double perovskite ReYBa2O6 by DFT (r2SCAN) → absorption of a small sphere in water (400 to 700 nm) 0.13 μm²/μm³, absorption of a small sphere in water (700 to 1350 nm) 0.90 μm²/μm³